First-principles data

PbFCl-type lanthanum fluoride sulfide by r²SCAN+SOC => intrinsic Seebeck coefficient at 900 K with DOS scattering -1017 uV/K